With r2SCAN+rVV10 with HSE06 band edges, we obtain for I41/amd ZrSiO4(100) on F-43m GaSb(110) a VBO (ZrSiO₄ relative to GaSb) of -4.63 eV and a CBO (ZrSiO₄ relative to GaSb) of 1.25 eV.